Calculated properties

LaFe3Si2 (#191) by SevenNet-l3i5 (machine-learned potential) → unit cell volume 88.19 Å³, number of formula units Z 1
In2BAlSb4 (#6) by MACE-MPA-0 (machine-learned potential) → volume of the conventional unit cell (8 atoms) 239.3 Å³
CsTlGeCl5Br (#44) by PBEsol → unit cell volume (18 atoms) 508.1 Å³
As2OSe2 (#4) by rVV10 → unit-cell volume 224.6 Å³, number of formula units Z 2
InSeF (C2/m) by SCAN+rVV10 → unit cell volume 252.6 Å³, number of formula units Z 4
LaPtGe3 (I4mm) by PBEsol → volume of the unit cell 198.6 Å³, number of formula units Z 2
CsLuZnSe3 (#63) by r2SCAN+rVV10 → conventional cell volume 689.3 Å³, number of formula units Z 4
Ca2HgNP (#123) by HSE06 → cell volume V (5 atoms) 99.14 Å³, volume per atom 19.83 Å³
PbSiCSn (#160) by r2SCAN+rVV10 → unit cell volume (hexagonal axes, Z = 3) 238.6 Å³
Cs3Li3As2 (#166) by HSE06 → unit-cell volume (hexagonal axes) 822.1 Å³, number of atoms in the cell 24
hexagonal Ge2Sb2Te5 by r2SCAN+rVV10 → volume of the unit cell (9 atoms) 268.7 Å³
Zr4NbC4 (#87) by r²SCAN → volume of the conventional unit cell 253.9 Å³, number of atoms in the cell 18, volume per atom 14.10 Å³
Ta2WMoC4 (#38) by r²SCAN → volume of the unit cell (16 atoms) 174.8 Å³
LaCuSbCl (#160) by PBE → cell volume V (hexagonal axes) 455.9 Å³, number of atoms in the cell 12
SnO (#36) by LDA (remark: doubtful: it relaxed to a cell whose proportions differ from the given one's by over 8%) → cell volume 257.4 Å³, number of formula units Z 8, volume per atom 16.09 Å³
CaLa6Y5 (C2/m) by r²SCAN → unit cell volume (24 atoms) 869.8 Å³
CaLaAgS3 (#12) by r2SCAN+rVV10 → conventional cell volume (Z = 4) 563.5 Å³
CdHg4SeTe4 (#44) by PBEsol → unit cell volume 667.9 Å³, number of atoms in the cell 20
K2NaAlP2 (Ibam) by PBE → unit cell volume 618.0 Å³, number of atoms in the cell 24
CoP2 (P21212) by r²SCAN → unit cell volume (Z = 4) 155.8 Å³
RuCu4Ni4 (#139) by SevenNet-l3i5 (machine-learned potential) → conventional cell volume (Z = 2) 205.7 Å³, volume per atom 11.43 Å³
Ta6SnSi (#200) by r²SCAN → volume of the conventional unit cell (8 atoms) 141.1 Å³
PdTa2Se6 (#12) by PBEsol → unit cell volume 394.6 Å³, number of formula units Z 2
3R-AgScO2 by r²SCAN → unit cell volume (hexagonal axes) 165.4 Å³, number of atoms in the cell 12, volume per atom 13.78 Å³